Calculated properties

compound  space group  method  hull distance [meV per atom]  atomisation energy per atom [eV/atom]  DOS at EF [per eV per atom]  unenhanced Sommerfeld coefficient γ [mJ/(mol K²)]  crystal density [g/cc]
Ru₂Mn₂₁C₆  Fm-3m  DFT (r2SCAN)  109  4.34  0.56  38.0  7.34